Calculations on Mn₆Zn₂CN (P4/mmm, No. 123) with r2SCAN meta-GGA yield a r2SCAN saturation magnetization μ_0M_s of 0.54 T, a self-consistent anisotropy field Ba at the r2SCAN level of -4.7 T, a self-consistent r2SCAN energy-product limit of 0 kJ/m³ and a magnetic hardness parameter κ (self-consistent r2SCAN) of 0.00.